When F4 Rb2 Ru1 S1 (P4/mmm, No. 123) is calculated with r2SCAN+rVV10, the cohesive energy is 3.94 eV atom⁻¹. We ran r2SCAN+rVV10 on Fe(OH)2Cl·H2O (P1, No. 1) and found that its cohesive energy is 3.84 eV atom⁻¹. We ran r2SCAN on Cu8 P1 (Cmcm, No. 63) and found that its cohesive energy is 3.83 eV atom⁻¹ and its total density of states (TDOS) at E_F is 0.276 per eV per atom.